Calculated properties

compound & space group & system & functional & result \\
\hline
ReMo3SSe7 & Pm & - & optB88-vdW & average DOS within approximately ±0.4 eV of the Fermi level 0.245 states/eV per atom \\
BiNb2Te3 & P-3m1 & - & SCAN+rVV10 & average DOS within approximately ±0.4 eV of the Fermi level 0.804 states/eV per atom \\
PtPd12Bi3 & P4/mmm & neutral Pt-on-Pd antisite (site 3 of 5), 32-atom cell & r²SCAN+SOC & average DOS within approximately ±0.4 eV of the Fermi level 0.697 states/eV per atom \\
cubic Zr$_{4}$As$_{3}$ & #220 & neutral zirconium interstitial, periodic cell with 28 atoms & hybrid DFT (HSE06) & average DOS within approximately ±0.4 eV of the Fermi level 0.426 states/eV per atom \\
tetragonal SnGaMn & #139 & opposite spins on successive (001) layers & optB86b-vdW & average DOS within approximately ±0.4 eV of the Fermi level 0.753 states/eV per atom; maximum local spin moment 1.802 Bohr magnetons \\
tetragonal SnPd$_{2}$CaSi & #107 & - & rMS-RPBEl & average DOS within approximately ±0.4 eV of the Fermi level 0.490 states/eV per atom \\
trigonal Al$_{4}$CuCo & #156 & neutral aluminum vacancy defect (next to 12 Al), periodic cell with 24 atoms & DFT (LDA) & average DOS within approximately ±0.4 eV of the Fermi level 0.544 states/eV per atom; DOS spin polarization near E$_{F}$ -13.03 %; maximum local spin moment 0.537 Bohr magnetons \\
Fe8InGaAl6 & Fmmm & no spin & DFT (r2SCAN) & average DOS within approximately ±0.4 eV of the Fermi level 1.384 states/eV per atom \\